First-principles data

* CsKPdTe2 (space group Imm2): r2SCAN+rVV10 hole effective mass along the b axis 0.32 mₑ, a-axis hole effective mass 1.2 mₑ, hole effective mass along the c axis 2.5 mₑ
* olivine-type SnMg2Se4: HSE06 with spin-orbit coupling where it matters, at 300 K n-type DOS effective mass md* at the HSE06 level 0.86 mₑ